At the r²SCAN level, monoclinic S5SiY6 (C2/m, #12) (remark: metallic, and in good metals electrons carry most of the heat) shows a bulk over shear modulus of 1.61, a longitudinal sound speed of 6.02 km/s, a transverse sound speed of 3.51 km/s, a mean sound speed of 3.89 km/s, a Debye temperature of 414 K and a minimum lattice thermal conductivity of 0.93 W/(m K). At the r²SCAN level, ScTiIrCu (F-43m) (remark: metallic, and in good metals electrons carry most of the heat) shows a bulk over shear modulus of 3.91, a longitudinal sound speed of 4.79 km/s, a transverse sound speed of 2.09 km/s, a mean sound speed of 2.36 km/s, a Debye temperature of 281 K and a minimum lattice thermal conductivity of 0.80 W/(m K). According to r²SCAN, MgPt2Cu (P4/mmm) (remark: metallic, and in good metals electrons carry most of the heat) has a bulk over shear modulus of 2.46, a longitudinal sound speed of 4.39 km/s, a transverse sound speed of 2.25 km/s, a mean sound speed of 2.52 km/s, a Debye temperature of 309 K and a minimum lattice thermal conductivity of 0.84 W/(m K). According to r²SCAN, monoclinic O7PVZn2 (Cm, #8) has a bulk over shear modulus of 3.57, a longitudinal sound speed of 6.20 km/s, a transverse sound speed of 2.80 km/s, a mean sound speed of 3.16 km/s, a Debye temperature of 419 K and a minimum lattice thermal conductivity of 1.3 W/(m K). At the r²SCAN level, tetragonal Pt5Ti4Zn (P4/mmm, #123) (remark: metallic, and in good metals electrons carry most of the heat) shows a bulk over shear modulus of 2.16, a longitudinal sound speed of 4.98 km/s, a transverse sound speed of 2.67 km/s, a mean sound speed of 2.98 km/s, a Debye temperature of 358 K and a minimum lattice thermal conductivity of 0.94 W/(m K). According to r²SCAN, monoclinic Al2Ge4Sc3 (C2/m, #12) (remark: metallic, and in good metals electrons carry most of the heat) has a bulk over shear modulus of 1.50, a longitudinal sound speed of 5.73 km/s, a transverse sound speed of 3.41 km/s, a mean sound speed of 3.77 km/s, a Debye temperature of 422 K and a minimum lattice thermal conductivity of 0.99 W/(m K). At the r²SCAN level, MgTiAl2 (P4/mmm) (remark: metallic, and in good metals electrons carry most of the heat) shows a bulk over shear modulus of 1.16, a longitudinal sound speed of 7.80 km/s, a transverse sound speed of 4.94 km/s, a mean sound speed of 5.43 km/s, a Debye temperature of 632 K and a minimum lattice thermal conductivity of 1.5 W/(m K). At the r²SCAN level, α-Ga2MnS4 shows a bulk over shear modulus of 1.68, a longitudinal sound speed of 4.75 km/s, a transverse sound speed of 2.74 km/s, a mean sound speed of 3.04 km/s, a Debye temperature of 328 K and a minimum lattice thermal conductivity of 0.75 W/(m K).